tetragonal Ge1 Pt2 Si1 Ti2 (space group P-4m2) by LDA => volume of the conventional unit cell 99.43 Å³, number of formula units Z 1
monoclinic Cr1 Mg2 N3 (space group C2/c) by SevenNet-l3i5 (machine-learned potential) => conventional cell volume (24 atoms) 268.1 Å³